Simulation summary

| compound | space group | functional | energy above the convex hull [meV/atom] | E_coh per atom [eV atom⁻¹] | density [g/cc] | formation enthalpy with spin-orbit coupling [eV atom⁻¹] |
|---|---|---|---|---|---|---|
| Li₃Ca₂OsO₆ | C2/m | r²SCAN | 30 | 5.09 | 4.77 | -2.248 |